DFT results

Q: What does DFT-r2SCAN give for NaSr3RuO6 [R-3c]?
A: The Na root mean square displacement (1D RMSD) at 298 K is 0.094 Å, the Sr root mean square displacement (1D RMSD) at 298 K is 0.077 Å, the Ru root mean square displacement (1D RMSD) at 298 K is 0.058 Å and the O root mean square displacement (1D RMSD) at 298 K is 0.083 Å.